DFT results

According to EAM (force field), Pd₅Al in Cmmm has a unit cell volume (12 atoms) of 180.2 Å³.
According to r2SCAN+rVV10, zincblende MgSe in F4̄3m has a unit cell volume (Z = 4) of 207.8 Å³ and a volume per atom of 25.97 Å³.
According to DFT-r2SCAN, In₃GaAs₃Sb in Pm has a unit cell volume (8 atoms) of 229.3 Å³.
At the DFT-PBEsol level, CaBi₂NbO₆ in R3 shows a unit cell volume (hexagonal axes, 30 atoms) of 423.2 Å³ and a volume per atom of 14.11 Å³.
According to DFT-HSE06, Sc₂InN in P6₃/mmc has a unit cell volume of 136.6 Å³ and a number of formula units Z of 2.
At the r2SCAN+rVV10 level, K₂PdAs₂ in Cmcm shows a unit cell volume of 582.0 Å³, a number of formula units Z of 4 and a volume per atom of 29.10 Å³.
At the PBEsol+D3 level, Hg₅PbS₃Se₃ in P3m1 shows a unit cell volume (12 atoms) of 325.9 Å³.
According to DFT-PBEsol, BaSrTi2O6 in Fm-3m has a unit cell volume of 488.6 Å³ and a number of atoms in the cell of 40.
At the DFT (LDA) level, OsRh₃B₈ in Amm2 shows a unit cell volume (Z = 2) of 213.1 Å³.
At the DFT-r2SCAN level, ZnCr2Se4 in Fd-3m shows a unit cell volume (Z = 8) of 1168 Å³.
At the GFN1-xTB (tight binding) level, TaWMo2Se8 in P3m1 shows a unit cell volume of 232.2 Å³ and a number of atoms in the cell of 12.
At the DFT-PBEsol level, MnP-type NiSi in Pnma shows a unit cell volume of 94.45 Å³, a number of formula units Z of 4 and a volume per atom of 11.81 Å³.